Li7Au2N3 (R-3m) was studied in LDA, where its cell volume V (hexagonal axes, Z = 3) equals 402.8 Å³.

Within HSE06+D3, Ga4S4TeSe (Cm) is found to have a cell volume V of 472.4 Å³ and a number of atoms in the cell of 20.